DFT results

Cu$_{3}$Rh$_{3}$Se$_{8}$ (#166) by r2SCAN → imaginary part of the dielectric constant due to interband transitions at 0.5 eV 45, imaginary part of the dielectric constant due to interband transitions at 0.75 eV 19, imaginary part of the dielectric constant due to interband transitions at 1 eV 10, imaginary part of the dielectric constant due to interband transitions at 1.25 eV 11, imaginary part of the dielectric constant due to interband transitions at 1.5 eV 16, imaginary part of the dielectric constant due to interband transitions at 2 eV 13
CuNdSe$_{3}$Sr (#63) by r2SCAN+rVV10 shifted to the HSE06 gap (remark: 4f levels left out) → theoretical absorption onset relative to the band gap 0.61 eV, direct absorption onset at α = 10 μm⁻¹ 3.34 eV, absorption coefficient at 589 nm from direct transitions 0.13 per μm, ideal solar conversion efficiency of a 0.5 micron thick PV cell without phonon-assisted absorption 11.9 %